Calculated properties

hexagonal NbLi$_{4}$Se$_{2}$Cl$_{3}$ (P$\bar{6}$m2, hexagonal) / HSE06+D3 / volume of the conventional unit cell (10 atoms): 159.0 Å³
trigonal Al$_{5}$InP$_{2}$As$_{4}$ (P3m1, trigonal) / GGA-PBEsol / cell volume: 274.7 Å³ / number of atoms in the cell: 12 / volume per atom: 22.89 Å³
GaYN2 (P3m1) / GGA-PBE / cell volume (Z = 1): 60.58 Å³
rhombohedral ZnCaPI (R3m, rhombohedral) / GGA-PBE / cell volume V (hexagonal axes): 349.3 Å³ / number of formula units Z: 3
monoclinic Pd$_{4}$Zr$_{3}$HfGe$_{4}$ (Cm, monoclinic) / GGA-PBEsol / volume of the conventional unit cell: 413.4 Å³ / number of formula units Z: 2
tetragonal Cu$_{2}$NiCoRu$_{2}$Ti$_{6}$ (I4mm, tetragonal) / HSE / unit cell volume: 333.6 Å³ / number of formula units Z: 2
orthorhombic GaV$_{3}$N (Cmcm, orthorhombic) / GGA-PBEsol / volume of the unit cell (20 atoms): 231.6 Å³
hexagonal Zn$_{2}$Ni$_{3}$Ca (P$\bar{6}$2m, hexagonal) / r²SCAN / volume of the unit cell (18 atoms): 263.3 Å³
orthorhombic CrTa$_{5}$C$_{6}$ (Cmmm, orthorhombic) / GGA-PBE / unit cell volume (24 atoms): 262.7 Å³
TaMn2 (P63/mmc) / SCAN / conventional cell volume (Z = 4): 166.4 Å³ / volume per atom: 13.87 Å³
monoclinic C$_{8}$H$_{10}$N$_{2}$O$_{3}$ (Cc, monoclinic) / PET-OMat-S+D3(BJ) (machine-learned potential) (remark: doubtful: it relaxed to a cell whose proportions differ from the given one's by over 8%) / unit-cell volume (92 atoms): 890.0 Å³
tetragonal RuW$_{4}$Ta$_{5}$ (P4/mmm, tetragonal) / SevenNet-0 (machine-learned potential) / unit-cell volume: 169.2 Å³ / number of formula units Z: 1
trigonal NbTa$_{4}$VC$_{6}$ (P$\bar{3}$m1, trigonal) / MS-PBEl / cell volume (Z = 1): 129.2 Å³ / volume per atom: 10.77 Å³
Pd4Zn2GaSn (P4/mmm) / r2SCAN+SOC / volume of the unit cell: 120.5 Å³ / number of formula units Z: 1
tetragonal SbVO$_{4}$ (I4$_{1}$md, tetragonal) / PBE+U / unit-cell volume: 277.0 Å³ / number of formula units Z: 4
hexagonal Pb$_{2}$MnZr$_{6}$ (P$\bar{6}$2m, hexagonal) / DFT-LDA / volume of the unit cell (9 atoms): 188.3 Å³
triclinic Al$_{2}$AgCuC$_{2}$O$_{2}$Cl$_{8}$ (P1, triclinic) / MACE-MPA-0+D3(BJ) (machine-learned potential) / unit cell volume: 400.2 Å³ / number of formula units Z: 1 / volume per atom: 25.01 Å³
trigonal Al$_{2}$GaN$_{3}$ (P3m1, trigonal) / MACE-MPA-0 (machine-learned potential) / cell volume: 132.3 Å³ / number of formula units Z: 2 / volume per atom: 11.02 Å³
trigonal GaIn$_{7}$Se$_{5}$S$_{3}$ (P3m1, trigonal) / r2SCAN+D3(BJ) / unit cell volume: 444.5 Å³ / number of formula units Z: 1 / volume per atom: 27.78 Å³
triclinic SnGa$_{3}$CdP$_{5}$ (P1, triclinic) / r2SCAN+rVV10 / volume of the unit cell: 219.7 Å³ / number of atoms in the cell: 10 / volume per atom: 21.97 Å³
zinc-blende GaP (F-43m) / DFT-LDA / unit cell volume: 156.7 Å³ / number of formula units Z: 4
Al2PAs (P-4m2) / r²SCAN / volume of the conventional unit cell: 86.52 Å³ / number of formula units Z: 1
tetragonal CsAlO$_{4}$H$_{4}$ (P4/n, tetragonal) / GGA-PBE / cell volume V (Z = 2): 272.8 Å³
trigonal Ga$_{2}$Ni$_{3}$Zr (P$\bar{3}$m1, trigonal) / r²SCAN / unit cell volume: 81.96 Å³ / number of formula units Z: 1
monoclinic NiPd$_{2}$ZrSi$_{4}$ (Pm, monoclinic) / GGA-PBEsol / cell volume V (8 atoms): 115.8 Å³
rhombohedral PbSn$_{6}$Si$_{3}$ (R3m, rhombohedral) / PET-OMAD-S (machine-learned potential) / volume of the unit cell (hexagonal axes, 30 atoms): 912.7 Å³
Cs2CdRuTe4 (I-42m) / r2SCAN+rVV10 / unit-cell volume: 599.5 Å³ / number of atoms in the cell: 16
hexagonal perovskite barium nickel trioxide / r²SCAN / unit cell volume (10 atoms): 132.1 Å³
monoclinic Cu$_{3}$P$_{2}$O$_{8}$ (P2$_{1}$/c, monoclinic) / r2SCAN+U / conventional cell volume (Z = 2): 273.5 Å³
rhombohedral TiPbCs$_{2}$O$_{4}$ (R$\bar{3}$m, rhombohedral) / r²SCAN / unit-cell volume (hexagonal axes, 48 atoms): 1146 Å³ / volume per atom: 23.87 Å³
tetragonal Ga$_{2}$GeTe (I$\bar{4}$2d, tetragonal) / r2SCAN+rVV10 / unit cell volume: 418.4 Å³ / number of atoms in the cell: 16
ZrNF (R-3m) / vdW-DF3-opt2 / unit-cell volume (hexagonal axes): 211.9 Å³ / number of formula units Z: 6 / volume per atom: 11.77 Å³